First-principles data

| compound | symmetry | functional | phonon energy below which half of the resistivity at 77 K lies [meV] |
|---|---|---|---|
| Sr2IrPt3Al4 intermetallic | P-4m2 | r2SCAN | 9.5 |
| δ-U2Ti | - | PBEsol + SOC | 7.1 |
| ScHfN2 | P4/mmm | r2SCAN | 17 |
| NiAs-type nickel bismuthide | - | PBEsol + SOC | 10 |
| Pd7Se4 | P21212 | r2SCAN | 9.7 |
| zirconium nickel oxide (Zr3NiO) | Cmcm | r2SCAN | 13 |